First-principles data

We ran PET-OMat-S (machine-learned potential) on orthorhombic Ti5Mo [#65] and found that its unit-cell volume (12 atoms) is 203.4 Å³ and its volume per atom is 16.95 Å³.